Simulation summary

According to r²SCAN, Tl2NiPu3O12 in C2/m has a Ni magnetic moment of 1.51 Bohr magnetons.
At the r²SCAN level, YSc2Ni in Pnma shows an Y magnetic moment of 0.07 Bohr magnetons, a Sc magnetic moment of 0.10 Bohr magnetons and a Ni magnetic moment of 0.09 Bohr magnetons.
According to r²SCAN, Sc2CoB6 in Pbam has a Co magnetic moment of 0.94 Bohr magnetons.
At the r²SCAN level, NiPu2HfS5 in Cmc21 shows a Ni magnetic moment of -0.32 Bohr magnetons and a Hf magnetic moment of 0.04 Bohr magnetons.
According to r²SCAN, Zr5PdZn4 in P4/mmm has a Pd magnetic moment of 0.11 Bohr magnetons.
At the r²SCAN level, Eu2BN2I in R-3m shows a Eu magnetic moment of 6.70 Bohr magnetons and a N magnetic moment of -0.03 Bohr magnetons.
At the r²SCAN level, Hf3Al2N in P4132 shows a Hf magnetic moment of 0.05 Bohr magnetons.
According to r²SCAN, Ti2CrGe2 in P4/mbm has a Ti magnetic moment of -0.59 Bohr magnetons and a Cr magnetic moment of 2.59 Bohr magnetons.
According to r2SCAN+U, EuMn2O5 in Pbam has a Eu magnetic moment of 6.02 Bohr magnetons.
At the r2SCAN+U level, Cs3CrO4 in C2 shows a Cr magnetic moment of 0.78 Bohr magnetons.
According to r²SCAN, TiTaCrMn in F-43m has a Ti magnetic moment of -0.45 Bohr magnetons, a Ta magnetic moment of -0.34 Bohr magnetons, a Cr magnetic moment of 1.68 Bohr magnetons and a Mn magnetic moment of 1.04 Bohr magnetons.
At the r2SCAN+U level, La3Ti4O12 in Amm2 shows a Ti magnetic moment of 0.18 Bohr magnetons.
At the r2SCAN+rVV10 level, C8H24FeN2Se10Sn4 in I-4 shows a Fe magnetic moment of 3.35 Bohr magnetons.
At the r²SCAN level, RuPtIn2 in P4/mmm shows a Ru magnetic moment of 0.24 Bohr magnetons.
According to r²SCAN, Ag4Cu2F9 in C2/c has a Cu magnetic moment of 0.88 Bohr magnetons.
According to r²SCAN, EuGaTeO6 in P-31c has a Eu magnetic moment of 5.98 Bohr magnetons.